Computed values

[PBE] intermetallic TaRh2 (space group Pnma): cell volume V = 183.6 Å³, number of atoms in the cell = 12
[HSE06] Cs2CdSe2 (space group Ibam): cell volume V = 787.2 Å³, number of atoms in the cell = 20
[PBEsol] molybdenum digermanide (MoGe2) (space group P6222): cell volume V (9 atoms) = 133.5 Å³
[r²SCAN] intermetallic CaLaZnIn (space group F-43m): cell volume V (16 atoms) = 446.9 Å³
[r²SCAN] intermetallic Ti4Cd3 (space group I4/mmm): cell volume V (14 atoms) = 258.9 Å³
[r2SCAN+rVV10] Ba2Ag2PdS4 (space group C2/m): cell volume V (18 atoms) = 512.8 Å³
[r²SCAN] LiFeHfTiO6 (space group R3): cell volume V (hexagonal axes) = 320.8 Å³, number of formula units Z = 3, volume per atom = 10.69 Å³
[r²SCAN] Sr3CaO4 (strontium calcium oxide) (space group Pm-3m): cell volume V = 131.2 Å³, number of formula units Z = 1
[r²SCAN] SbXeF9 (space group P1): cell volume V (Z = 1) = 177.8 Å³
[PBE] germanium monosulfide (GeS) (space group P63/mmc): cell volume V (4 atoms) = 82.66 Å³, volume per atom = 20.66 Å³
[PBEsol] CdZn3O4 (space group R3m): cell volume V (hexagonal axes) = 307.9 Å³, number of formula units Z = 3
[PBEsol] ScTaO2 (scandium tantalum oxide) (space group Pnnm): cell volume V = 85.16 Å³, number of atoms in the cell = 8, volume per atom = 10.65 Å³
[r²SCAN] Ta4GeC2P (space group P-6m2): cell volume V (Z = 1) = 110.4 Å³
[PBEsol] intermetallic LaAg2In (space group Fm-3m): cell volume V = 358.7 Å³, number of atoms in the cell = 16
[PBE+U] Rb2CoNiF6 (space group P4/mmm): cell volume V = 143.8 Å³, number of atoms in the cell = 10
[r²SCAN] PbCd2SnSe4 (lead cadmium tin selenide) (space group C2): cell volume V = 821.1 Å³, number of atoms in the cell = 32, volume per atom = 25.66 Å³
[OFR2] MgZn2SeTeS (space group Cm): cell volume V (Z = 4) = 578.9 Å³, volume per atom = 24.12 Å³
[PBE+D3(BJ)] BiSbSe2Te (space group P2/m): cell volume V = 289.8 Å³, number of atoms in the cell = 10, volume per atom = 28.98 Å³
[PBEsol] intermetallic NbNiAl2 (space group I-4m2): cell volume V (Z = 2) = 115.2 Å³
[r²SCAN] intermetallic CaHfRh (space group P4/nmm): cell volume V (6 atoms) = 147.0 Å³
[PET-OMat-S (machine-learned potential)] sodium selenate (Na2SeO4) (space group Fddd): cell volume V = 818.7 Å³, number of formula units Z = 8
[r2SCAN+rVV10] Cr2VO8 (chromium vanadium oxide) (space group C2/m): cell volume V = 279.2 Å³, number of formula units Z = 2
[rev-vdW-DF2] HfSnTe4 (hafnium tin telluride) (space group Cmc21): cell volume V (24 atoms) = 753.1 Å³
[rev-vdW-DF2] CuNiSeTe (space group Pmm2): cell volume V (Z = 1) = 78.44 Å³